PBEsol predicts that the hafnium telluride Hf3Te2 (I4/mmm) has a ξ_clean of 3924 nm, a twice the first moment of the Eliashberg function α²F(ω) of 43 meV², a London magnetic penetration depth of the defect-free crystal of 77 nm and an ω_log of 8.4 meV. GW (G0W0 from r2SCAN) gives the barium calcium silicide BaCaSi (Pnma) (start: r²SCAN) a calculated energy gap of 0.73 eV.